{"formula": "NaAgGa2O4", "sg": "P-3m1", "xc": "DFT (r2SCAN)", "unit cell volume [Å³]": 88.64, "number of formula units Z": 1}